Calculated properties

When orthorhombic Pd2PtSn2 (space group Cmc2_1) is calculated with DFT-r2SCAN, the interband part of Im ε(ω) at a photon energy of 3 eV is 11 and the interband part of Im ε(ω) at a photon energy of 5 eV is 8.2.
We ran r²SCAN+rVV10 on orthorhombic Y9C4OI8 (space group Pmmn) and found that its interband part of Im ε(ω) at a photon energy of 0.5 eV is 0.79, its interband part of Im ε(ω) at a photon energy of 0.75 eV is 3.5, its interband part of Im ε(ω) at a photon energy of 1 eV is 1.7, its interband part of Im ε(ω) at a photon energy of 1.25 eV is 0.25, its interband part of Im ε(ω) at a photon energy of 1.5 eV is 0.55 and its interband part of Im ε(ω) at a photon energy of 2 eV is 2.2.
We ran DFT-r2SCAN on tetragonal La2Pd3Zn4In (space group P-4m2) and found that its interband part of Im ε(ω) at a photon energy of 3 eV is 8.6 and its interband part of Im ε(ω) at a photon energy of 5 eV is 5.7.
We ran DFT-r2SCAN on tetragonal FeNi2GaN (space group P4/mmm) and found that its interband part of Im ε(ω) at a photon energy of 3 eV is 15 and its interband part of Im ε(ω) at a photon energy of 5 eV is 14.